trigonal Sc2AuIn3 [P3m1] was studied in PBEsol, where its unit cell volume equals 130.1 Å³ and its number of formula units Z equals 1.
Within r2SCAN, Ba5B4TeO14 [P4/mnc] is found to have a volume of the unit cell (Z = 2) of 687.4 Å³ and a volume per atom of 14.32 Å³.
Within PET-MAD-S 1.6+D3(BJ) (machine-learned potential), trigonal PbHg7SSe7 [P3m1] is found to have a conventional cell volume of 478.7 Å³ and a number of atoms in the cell of 16.
Within PET-OMat-S (machine-learned potential), trigonal PdNi6Cu2Sn3 [P-3m1] is found to have a cell volume V of 163.2 Å³ and a number of formula units Z of 1.
Within PBEsol, tetragonal ordered Mg0.2Hg0.8O [I4/m] is found to have a unit cell volume of 272.5 Å³ and a number of atoms in the cell of 20.
Within MACE-MPA-0 (machine-learned potential), tetragonal Sr2BiNbO6 [P4/mmm] is found to have a volume of the conventional unit cell (Z = 1) of 155.6 Å³.
Within PBE, hexagonal LaRh3B2 [P6/mmm] is found to have a cell volume (Z = 1) of 82.80 Å³.
Within r2SCAN, monoclinic ZrTa2C3 [C2/m] is found to have a volume of the conventional unit cell (Z = 4) of 280.1 Å³ and a volume per atom of 11.67 Å³.
tetragonal Zr2MnPt9 [P4/mmm] was studied in HSE06, where its unit cell volume (12 atoms) equals 189.3 Å³ and its volume per atom equals 15.78 Å³.
NaLiSe2 [P63/mmc] was studied in PBEsol, where its volume of the conventional unit cell equals 172.5 Å³ and its number of atoms in the cell equals 8.
Within r2SCAN, La3Au4Ge4 [Immm] is found to have a volume of the conventional unit cell of 498.7 Å³ and a number of atoms in the cell of 22.
tetragonal CaLa2Pd3 [P4/mmm] was studied in r2SCAN, where its cell volume equals 142.8 Å³ and its number of formula units Z equals 1.
tetragonal Ti8Si [I4/mmm] was studied in r2SCAN, where its cell volume (18 atoms) equals 296.3 Å³.
orthorhombic Pb2SnTiO6 [Pmm2] was studied in PBE, where its cell volume (10 atoms) equals 148.8 Å³ and its volume per atom equals 14.88 Å³.
Within r2SCAN, tetragonal ZnBe7O8 [P-42m] is found to have a conventional cell volume (Z = 1) of 118.4 Å³.
Within PBEsol, rhombohedral Sn4GeSeTe4 [R3m] is found to have a cell volume (hexagonal axes) of 873.0 Å³ and a number of formula units Z of 3.